When C4 Ga4 Si1 (space group P63mc) is calculated with DFT (r2SCAN), the conventional cell volume is 214.0 Å³ and the number of formula units Z is 2.

When Ag1 Au1 Ba1 S2 (space group Cmme) is calculated with DFT-PBEsol, the volume of the unit cell (Z = 4) is 443.2 Å³.

When Se4 V1 Y1 (space group I41/a) is calculated with DFT (r2SCAN), the conventional cell volume is 604.2 Å³ and the number of atoms in the cell is 24.

We ran DFT-PBEsol on In1 N2 Zn1 Zr4 (space group P-6m2) and found that its volume of the unit cell is 131.7 Å³, its number of formula units Z is 1 and its volume per atom is 16.47 Å³.

When A15 V3Pb is calculated with HISS, the conventional cell volume is 120.8 Å³ and the number of formula units Z is 2.

We ran DFT (LDA) on As2 B2 Ga1 Sb1 (space group I-4m2) and found that its volume of the conventional unit cell (12 atoms) is 209.9 Å³.

We ran DFT (r2SCAN) on Ag1 Mg2 Sn2 (space group Cmmm) and found that its unit-cell volume (10 atoms) is 223.1 Å³.

We ran AM05 on fcc Ca (space group Fm-3m) and found that its cell volume V (4 atoms) is 165.2 Å³.

We ran DFT (r2SCAN) on Al12 Nb1 Ta1 Ti2 (space group Pmmm) and found that its unit-cell volume (16 atoms) is 250.4 Å³.

When As1 Mg1 O6 V1 (space group Cm) is calculated with DFT-PBEsol, the unit cell volume is 225.7 Å³ and the number of formula units Z is 2.

When Ag9Zn (space group Pmmm) is calculated with r2SCAN+SOC, the volume of the conventional unit cell is 169.4 Å³ and the number of atoms in the cell is 10.

We ran BLYP on Gd1 N1 (space group Fm-3m) and found that its unit-cell volume is 128.5 Å³ and its number of formula units Z is 4.